Heusler TiMnCo2 by DFT-PBEsol → lowest principal resistivity ρ_min at 300 K (phonon scattering only) 13.96 μΩ cm, mean spin polarization of the phonon-limited electrical conductivity -24 %, unsigned mean current spin polarisation with phonon scattering alone 24 %, phonon-limited current spin polarization P, maximized over direction 24 %
Bi2FeAlO6 (space group C2/m) by r2SCAN+U → formation energy per atom -1.94 eV per atom
CsYTe2 (space group R-3m) by r2SCAN+rVV10 → formation energy per atom -1.67 eV per atom
AlSiCN (space group P3m1) by DFT (r2SCAN) → formation energy per atom -0.93 eV per atom
ordered Ba2.25Ca0.75LaSb3 (space group R3) by r2SCAN+rVV10 → magnetic moment per atom 0.00 μB per atom
CsZnBi (space group P63/mmc) by hybrid DFT (HSE06) → calculated band gap E_g 0.00 eV
SbBO3 (space group P2_1/c) by DFT (r2SCAN) → volume per atom 14.1 Å³ per atom
KSb4O6I (space group P6/mmm), (11-20) surface, another cut by r2SCAN+rVV10 → surface energy per unit area 1.10 J/m²